La4GeSe3 [I4/mmm] was studied in r²SCAN, where its cell volume V (16 atoms) equals 466.9 Å³.
SrAcIn [I4mm] was studied in GGA-PBEsol, where its cell volume (Z = 2) equals 226.9 Å³.
Within r2SCAN+rVV10, Ca2Bi [I4/mmm] is found to have a volume of the conventional unit cell (Z = 4) of 391.2 Å³.
Within GGA-PBEsol, K2CuNbO4 [P-6m2] is found to have a volume of the conventional unit cell (Z = 1) of 122.8 Å³ and a volume per atom of 15.35 Å³.
CaAlSiN3 [Cc] was studied in r²SCAN, where its unit-cell volume equals 280.1 Å³ and its number of formula units Z equals 4.
Within r2SCAN+D3(BJ), AlInGa2O6 [Cm] is found to have a conventional cell volume of 218.6 Å³ and a number of formula units Z of 2.
Within HSE06, MnCoTe [F-43m] is found to have a unit-cell volume (12 atoms) of 205.2 Å³.
Zn2STe [P3m1] was studied in PET-OMat-S (machine-learned potential), where its volume of the conventional unit cell (4 atoms) equals 99.23 Å³.
Within r²SCAN, TiNbFe4 [P-3m1] is found to have a cell volume V (12 atoms) of 162.4 Å³ and a volume per atom of 13.53 Å³.
CoNi2MgC [P4/mmm] was studied in r²SCAN (remark: doubtful: the cells may be in different spin or electronic states, so their differences needn't come from the stated change), where its cell volume equals 53.37 Å³ and its number of formula units Z equals 1.
PbSnSeTe [R3m] was studied in LDA, where its unit cell volume (hexagonal axes) equals 344.9 Å³ and its number of atoms in the cell equals 12.
Within PET-MAD-S 1.6 (machine-learned potential), Ti3VMo2Ru2N4 [C2] is found to have a unit cell volume (24 atoms) of 277.2 Å³ and a volume per atom of 11.55 Å³.
Zr2CrWTa4C8 [P-1] was studied in HSE06, where its cell volume V (16 atoms) equals 178.5 Å³.
antifluorite K2PtCl6 [Fm-3m] was studied in GGA-PBE, where its volume of the conventional unit cell equals 1003 Å³, its number of formula units Z equals 4 and its volume per atom equals 27.86 Å³.
Y4MgZnS8 [F-43m] was studied in r²SCAN, where its unit-cell volume equals 1350 Å³, its number of atoms in the cell equals 56 and its volume per atom equals 24.10 Å³.
Within r²SCAN, MgScAl6 [P4/mmm] is found to have a unit cell volume of 137.4 Å³ and a number of formula units Z of 1.
Within r²SCAN, SrMgAl4 [P6/mmm] is found to have a unit cell volume (6 atoms) of 134.3 Å³.
Zr5Sb4 [P63/mcm] was studied in GGA-PBEsol, where its cell volume (18 atoms) equals 387.4 Å³.
LuGaSn [Imma] was studied in PET-OMAD-S (machine-learned potential), where its cell volume V equals 265.3 Å³ and its number of atoms in the cell equals 12.
Bi4O4TeSe [Cmmm] was studied in GGA-PBEsol, where its unit cell volume equals 382.2 Å³ and its number of atoms in the cell equals 20.
Within HSE06, Ba2CuO2Se [P4/mmm] is found to have a cell volume (6 atoms) of 120.4 Å³.
Within r2SCAN+rVV10, TaNbVWTe8 [Cm] is found to have a volume of the unit cell (Z = 2) of 643.3 Å³.
Within PW91, BaSrSi12 [Amm2] is found to have a unit cell volume (28 atoms) of 561.8 Å³.
Within r2SCAN+rVV10, RbKPb2As2 [P3m1] is found to have a conventional cell volume of 201.2 Å³ and a number of formula units Z of 1.